DFT results

tetragonal Al$_{3}$CuNiIr (space group P4mm) was studied in GGA-PBEsol, where its average volume per atom equals 12.7 Å3/atom.

NaTlCuCl6 (space group C2) was studied in r2SCAN+U+rVV10, where its average volume per atom equals 24.2 Å3/atom.